Simulation summary

Rb3Am(PO4)2 (P-3m1) was studied in r²SCAN, where its Am-site μ_spin magnitude (incl. SOC) equals 5.25 μ_B.
Within r2SCAN+rVV10, SrMnZnP (P4/nmm) is found to have an elastic stiffness C11 of 99.1 GPa, an elastic stiffness C12 of 21.5 GPa, an elastic stiffness C13 of 23.6 GPa, an elastic stiffness C33 of 89.8 GPa, an elastic stiffness C44 of 6.6 GPa and an elastic stiffness C66 of 27.5 GPa.